Computed values

Q: What does MACE-MPA-0 (machine-learned potential) give for ZnSc2CSn (P4/mmm, No. 123)?
A: The volume of the conventional unit cell (5 atoms) is 85.18 Å³.

Q: What does r²SCAN give for Zr6OsPb2 (P-62m, No. 189)?
A: The volume of the conventional unit cell (9 atoms) is 203.4 Å³.